DFT results

Crystal  Symmetry  System  Theory  Remark  Result
GaPSe4  P-42c, No. 112  -  PET-OMat-S+D3(BJ) (machine-learned potential)  doubtful: it relaxed to a cell whose proportions differ from the given one's by over 8%  wavenumber of the lowest-lying optical phonon at the Brillouin zone centre (negative if imaginary) 55.50 1/cm
Ti5MoC3N3  P3m1  -  PBEsol  -  wavenumber of the lowest-lying optical phonon at the Brillouin zone centre (negative if imaginary) 109.4 1/cm
Ga3PAsSb  C222, No. 21  -  PET-OMat-S (machine-learned potential)  -  wavenumber of the lowest-lying optical phonon at the Brillouin zone centre (negative if imaginary) 60.93 1/cm; isotropic average of the lattice thermal conductivity tensor at 300 K 15.37 W/m-K; directionally averaged lattice thermal conductivity at 300 K without isotope scattering 15.60 W/m-K
Sc3LiAl2  P4/mmm, No. 123  -  HSE06  -  wavenumber of the lowest-lying optical phonon at the Brillouin zone centre (negative if imaginary) 118.9 1/cm
Al5C3N  P63mc  -  PBEsol  -  wavenumber of the lowest-lying optical phonon at the Brillouin zone centre (negative if imaginary) 80.50 1/cm; mean high-frequency relative permittivity 7.266; direction-averaged n(0) 2.696
cubic Cs2HfBr6  -  initial structure: I4/m  r2SCAN+D3(BJ)  -  wavenumber of the lowest-lying optical phonon at the Brillouin zone centre (negative if imaginary) 35.65 1/cm; mean high-frequency relative permittivity 3.259; direction-averaged n(0) 1.805; extraordinary minus ordinary refractive index 0.000
ordered Cd0.25Hg0.25Zn0.5Se  P-42m, No. 111  +3% shear deformation between [110] and [001]  r2SCAN  -  wavenumber of the lowest-lying optical phonon at the Brillouin zone centre (negative if imaginary) 31.56 1/cm
InVO4-III  -  -0.8% uniaxial deformation along [100]  r2SCAN  -  wavenumber of the lowest-lying optical phonon at the Brillouin zone centre (negative if imaginary) 107.8 1/cm; mean high-frequency relative permittivity 3.858; direction-averaged n(0) 1.964
LaGaO3  P63/mmc  -  r2SCAN+D3(BJ)  -  wavenumber of the lowest-lying optical phonon at the Brillouin zone centre (negative if imaginary) 53.30 1/cm; mean high-frequency relative permittivity 4.117; direction-averaged n(0) 2.029; extraordinary minus ordinary refractive index -0.019
MgSnO2  I4mm  +0.5% biaxial strain in the (100) plane  PET-OMat-S+D3(BJ) (machine-learned potential)  -  wavenumber of the lowest-lying optical phonon at the Brillouin zone centre (negative if imaginary) 203.4 1/cm
ordered TiPtNiIn0.5Al0.5  P-4m2, No. 115  under an applied pressure of 9 GPa  PBEsol  -  wavenumber of the lowest-lying optical phonon at the Brillouin zone centre (negative if imaginary) 78.75 1/cm
ordered BeZnS1.25Se0.75  P3m1, No. 156  -  PET-MAD-S 1.6 (machine-learned potential)  -  wavenumber of the lowest-lying optical phonon at the Brillouin zone centre (negative if imaginary) 36.03 1/cm; isotropic average of the lattice thermal conductivity tensor at 300 K 16.75 W/m-K; lattice thermal conductivity κ⊥ (normal to c) at 300 K 19.91 W/m-K; κph ∥ c at 300 K 10.43 W/m-K; directionally averaged lattice thermal conductivity at 300 K without isotope scattering 18.18 W/m-K
L10 CoPt  P4/mmm, No. 123  -2% uniaxial deformation along [001]  SevenNet-l3i5 (machine-learned potential)  -  wavenumber of the lowest-lying optical phonon at the Brillouin zone centre (negative if imaginary) 140.9 1/cm
Mg2PtSn  P4/mmm, No. 123  -  PBEsol  -  wavenumber of the lowest-lying optical phonon at the Brillouin zone centre (negative if imaginary) 57.49 1/cm
Al3PAs2  P3m1, No. 156  -  r2SCAN  -  wavenumber of the lowest-lying optical phonon at the Brillouin zone centre (negative if imaginary) 73.29 1/cm; isotropic average of the lattice thermal conductivity tensor at 300 K 60.56 W/m-K; lattice thermal conductivity κ⊥ (normal to c) at 300 K 67.47 W/m-K; κph ∥ c at 300 K 46.75 W/m-K; directionally averaged lattice thermal conductivity at 300 K without isotope scattering 60.56 W/m-K
SrNiSi2  R-3m, No. 166  -  HISS  -  wavenumber of the lowest-lying optical phonon at the Brillouin zone centre (negative if imaginary) 125.4 1/cm
ZrNb2  Cmcm, No. 63  -  PET-MAD-S 1.6 (machine-learned potential)  -  wavenumber of the lowest-lying optical phonon at the Brillouin zone centre (negative if imaginary) 62.34 1/cm
K3Ta2BiO9  P-3m1, No. 164  +2.25% (0001) biaxial strain  MACE-MPA-0 (machine-learned potential)  -  wavenumber of the lowest-lying optical phonon at the Brillouin zone centre (negative if imaginary) 92.48 1/cm
Cd2Hg4Se3S3  P1  -  PBEsol  -  wavenumber of the lowest-lying optical phonon at the Brillouin zone centre (negative if imaginary) 23.23 1/cm
Sr3PbSe4  P4/mmm, No. 123  -  r2SCAN  -  wavenumber of the lowest-lying optical phonon at the Brillouin zone centre (negative if imaginary) 10.51 1/cm; mean high-frequency relative permittivity 6.803; direction-averaged n(0) 2.608
Li2CdSnTe4  I-42m  -  PBEsol  -  wavenumber of the lowest-lying optical phonon at the Brillouin zone centre (negative if imaginary) 36.05 1/cm
BaRu2O6  P-31m, No. 162  -  PBEsol  -  wavenumber of the lowest-lying optical phonon at the Brillouin zone centre (negative if imaginary) 60.62 1/cm
Nb3Au2  I4/mmm  +3% uniaxial strain along [100]  HSE06  -  wavenumber of the lowest-lying optical phonon at the Brillouin zone centre (negative if imaginary) 90.44 1/cm
Sn4PbS2Se3  Imm2, No. 44  -  r2SCAN  -  wavenumber of the lowest-lying optical phonon at the Brillouin zone centre (negative if imaginary) -90.08 1/cm